We ran r2SCAN+rVV10 on CaWO$_{4}$(001) (I4$_{1}$/a) deposited on SrMnO$_{3}$(100) (Pm-3m) and found that its separation work is 1.92 J/m^2, its minimum atom–atom distance between film and substrate is 1.88 angstrom and its interfacial dipole energy is -0.828 eV.
We ran r2SCAN+rVV10 on Au(111) in contact with LaAlO$_{3}$(10−14) (remark: this method failed a lab check: a work of adhesion's change between two substrates) and found that its ideal work of separation (W$_{sep}$) is 0.79 J/m^2, its work of adhesion (capped at twice the metal surface energy) is 0.79 J/m^2 and its wetting angle is 111 degrees.
When LiCl(100) (Fm-3m) deposited on Zr$_{3}$GeO$_{8}$(001) (I-42m) is calculated with r2SCAN+rVV10, the separation work is 1.04 J/m^2, the minimum atom–atom distance between film and substrate is 1.92 angstrom and the interfacial dipole energy is -0.662 eV.
We ran r2SCAN+rVV10 on TiRu(111) (Pm-3m) deposited on TaNi$_{2}$(110) (I4/mmm) and found that its separation work is 5.01 J/m^2, its minimum atom–atom distance between film and substrate is 2.30 angstrom and its work function difference (film minus the substrate) is -0.612 eV.
When SeO$_{2}$(100) (P4$_{2}$/mbc) deposited on SrCaSi(001) (Pnma) is calculated with r2SCAN+rVV10, the separation work is 4.39 J/m^2, the minimum atom–atom distance between film and substrate is 2.14 angstrom and the interfacial dipole energy is 4.02 eV.
We ran r2SCAN+rVV10 on Al(100) (Fm-3m) deposited on Ti$_{2}$GaN(10-11) (P6$_{3}$/mmc) and found that its separation work is 2.53 J/m^2, its minimum atom–atom distance between film and substrate is 2.07 angstrom and its work function difference (film minus the substrate) is 0.41 eV.
We ran r2SCAN+rVV10 on TiN(001) in contact with polar orthorhombic hafnia-structured HfO$_{2}$(100) (remark: this method failed a lab check: a work of adhesion's change between two substrates) and found that its ideal work of separation (W$_{sep}$) is 1.86 J/m^2, its work of adhesion (capped at twice the metal surface energy) is 1.86 J/m^2 and its wetting angle is 87.6 degrees.
We ran r2SCAN+rVV10 on WC(10-10) (P-6m2) deposited on TiSi(110) (Pnma) and found that its separation work is 3.49 J/m^2, its minimum atom–atom distance between film and substrate is 1.86 angstrom and its work function difference (film minus the substrate) is 1.39 eV.